Calculated properties

Task: estimate the DFT (r2SCAN) result for cubic IrGaGe in F-43m, no. 216.
Answer: unscreened free-carrier plasma energy ħω_p 7.18 eV, lowest-energy plasmon 19.60 eV, plasmonic quality factor −ε1/ε2 at 633 nm 0.69, solar energy absorption of an opaque layer 31 %, VLT (10 nm film) 36 % and mean interband ε″ (800–2500 nm) 29

Task: estimate the DFT (r2SCAN) result for orthorhombic TiW3B4 in Pmm2, no. 25.
Answer: unscreened free-carrier plasma energy ħω_p 5.40 eV, lowest unscreened intraband plasma energy over electric-field directions 4.80 eV, solar energy absorption of an opaque layer 39 %, VLT (10 nm film) 23 %, spectral width of the indefinite-permittivity range 0.00 eV and mean interband ε″ (800–2500 nm) 40

Q: What does DFT (r2SCAN) give for tetragonal ordered Mg3In0.8Al0.2 in P4/mmm, no. 123?
A: The unscreened free-carrier plasma energy ħω_p is 7.52 eV, the lowest unscreened intraband plasma energy over electric-field directions is 7.31 eV, the lowest-energy plasmon is 11.52 eV, the plasmonic quality factor −ε1/ε2 at 633 nm is 1.7, the solar energy absorption of an opaque layer is 16 % and the VLT (10 nm film) is 19 %.

Q: What does DFT (r2SCAN) give for LaCo4 in I4/mmm?
A: The unscreened free-carrier plasma energy ħω_p is 3.64 eV, the lowest unscreened intraband plasma energy over electric-field directions is 2.72 eV, the lowest-energy plasmon is 12.31 eV, the plasmonic quality factor −ε1/ε2 at 633 nm is 0.11, the solar energy absorption of an opaque layer is 38 % and the VLT (10 nm film) is 24 %.

Q: What does r2SCAN+rVV10 give for orthorhombic CaSn2Se4 in Cmcm, no. 63?
A: The unscreened free-carrier plasma energy ħω_p is 1.77 eV, the lowest unscreened intraband plasma energy over electric-field directions is 0.91 eV, the lowest-energy plasmon is 1.22 eV, the spectral width of the transmission window above the plasmon is 0.00 eV, the solar energy absorption of an opaque layer is 65 % and the VLT (10 nm film) is 49 %.

Q: What does DFT (r2SCAN) give for tetragonal La2CoAgIn in P4/mmm, no. 123?
A: The unscreened free-carrier plasma energy ħω_p is 3.50 eV, the lowest unscreened intraband plasma energy over electric-field directions is 2.88 eV, the lowest-energy plasmon is 11.00 eV, the plasmonic quality factor −ε1/ε2 at 633 nm is 0.33, the solar energy absorption of an opaque layer is 41 % and the VLT (10 nm film) is 36 %.

Task: estimate the DFT (r2SCAN) result for orthorhombic YRhGa in Pnma, no. 62.
Answer: unscreened free-carrier plasma energy ħω_p 3.03 eV, lowest unscreened intraband plasma energy over electric-field directions 2.56 eV, lowest-energy plasmon 14.38 eV, solar energy absorption of an opaque layer 46 %, VLT (10 nm film) 25 % and spectral width of the indefinite-permittivity range 0.00 eV

Task: estimate the DFT (r2SCAN) result for rhombohedral Sc2Pt6B in R-3m, no. 166.
Answer: unscreened free-carrier plasma energy ħω_p 3.37 eV, lowest unscreened intraband plasma energy over electric-field directions 2.66 eV, lowest-energy plasmon 20.76 eV, solar energy absorption of an opaque layer 44 %, VLT (10 nm film) 16 % and spectral width of the indefinite-permittivity range 0.00 eV

Q: What does DFT (r2SCAN) give for tetragonal CaSc2Ni2 in P4/mbm, no. 127?
A: The unscreened free-carrier plasma energy ħω_p is 3.31 eV, the lowest unscreened intraband plasma energy over electric-field directions is 3.25 eV, the lowest-energy plasmon is 12.25 eV, the plasmonic quality factor −ε1/ε2 at 633 nm is 0.02, the solar energy absorption of an opaque layer is 44 % and the VLT (10 nm film) is 30 %.

Task: estimate the DFT (r2SCAN) result for Pd2Pt3Sb2 in C2/m.
Answer: unscreened free-carrier plasma energy ħω_p 4.34 eV, lowest unscreened intraband plasma energy over electric-field directions 3.64 eV, lowest-energy plasmon 13.62 eV, plasmonic quality factor −ε1/ε2 at 633 nm 0.27, solar energy absorption of an opaque layer 38 % and VLT (10 nm film) 26 %

Q: What does DFT (r2SCAN) give for rhombohedral SrNiGe2 in R-3m, no. 166?
A: The unscreened free-carrier plasma energy ħω_p is 4.56 eV, the lowest unscreened intraband plasma energy over electric-field directions is 3.32 eV, the lowest-energy plasmon is 14.27 eV, the plasmonic quality factor −ε1/ε2 at 633 nm is 0.00, the solar energy absorption of an opaque layer is 52 % and the VLT (10 nm film) is 41 %.

Q: What does DFT (r2SCAN) give for orthorhombic Ta5Al2Sn in Fmmm, no. 69?
A: The unscreened free-carrier plasma energy ħω_p is 2.89 eV, the lowest unscreened intraband plasma energy over electric-field directions is 2.45 eV, the lowest-energy plasmon is 19.84 eV, the solar energy absorption of an opaque layer is 45 %, the VLT (10 nm film) is 21 % and the spectral width of the indefinite-permittivity range is 0.00 eV.

Task: estimate the DFT (r2SCAN) result for HfCu2Al5 in I4/mmm.
Answer: unscreened free-carrier plasma energy ħω_p 5.50 eV, lowest unscreened intraband plasma energy over electric-field directions 3.89 eV, lowest-energy plasmon 16.83 eV, solar energy absorption of an opaque layer 37 %, VLT (10 nm film) 15 % and spectral width of the indefinite-permittivity range 0.18 eV

Task: estimate the DFT (r2SCAN) result for rhombohedral Y3Rh4In in R-3m, no. 166.
Answer: unscreened free-carrier plasma energy ħω_p 3.76 eV, lowest-energy plasmon 11.85 eV, plasmonic quality factor −ε1/ε2 at 633 nm 0.27, solar energy absorption of an opaque layer 43 %, VLT (10 nm film) 40 % and spectral width of the indefinite-permittivity range 0.00 eV

Q: What does DFT (r2SCAN) give for orthorhombic Mg8GaAl2 in Immm, no. 71?
A: The unscreened free-carrier plasma energy ħω_p is 5.49 eV, the lowest unscreened intraband plasma energy over electric-field directions is 5.38 eV, the lowest-energy plasmon is 12.12 eV, the plasmonic quality factor −ε1/ε2 at 633 nm is 0.92, the solar energy absorption of an opaque layer is 23 % and the VLT (10 nm film) is 11 %.

Q: What does DFT (r2SCAN) give for Ti4NbB6 in Cmmm?
A: The unscreened free-carrier plasma energy ħω_p is 3.74 eV, the lowest unscreened intraband plasma energy over electric-field directions is 2.66 eV, the lowest-energy plasmon is 21.62 eV, the solar energy absorption of an opaque layer is 46 %, the VLT (10 nm film) is 24 % and the spectral width of the indefinite-permittivity range is 0.00 eV.